KUSe$_2$Cl (P2$_1$/m, no. 11); r2SCAN+rVV10; U magnetic moment 1.93 Bohr magnetons
Ni$_5$Pd$_{10}$B$_2$ (I4/m, no. 87), double counting: fixed, bands: pbesol, kelvin: 600; PBEsol+DMFT at 600 K with a fixed double counting, paramagnetic; DMFT gap in the paramagnetic phase 0.0 eV; largest long-time local moment (z component, paramagnetic DMFT) 0.64 Bohr magnetons; maximum instantaneous local moment along a single axis (DMFT) 1.06 Bohr magnetons